Cr<sub>2</sub>VN<sub>3</sub> [R-3m] | GGA-PBE | net spin moment 0.00 μ_B/atom
Cs2TlAlH6 [Fm-3m] | a calculation of effective masses (r2SCAN on HSE06's structure, without spin-orbit coupling) | smallest principal effective mass of holes 0.40 m₀ | largest principal effective mass of holes 0.40 m₀ | splitting between the top two valence bands at the VBM 1.08 eV | minimum energy separation to the next conduction band for states near the CBM 1.98 eV | minimum energy spacing between the highest and second-highest valence bands near the band edge 0.99 eV | magnitude of the exchange splitting of the conduction band edge 0.00 eV
NiMn(CN)<sub>4</sub> [Immm] | r²SCAN | formation energy 0.12 eV/atom
NaB3O5 [C2] | HSE | calculated energy band gap 6.31 eV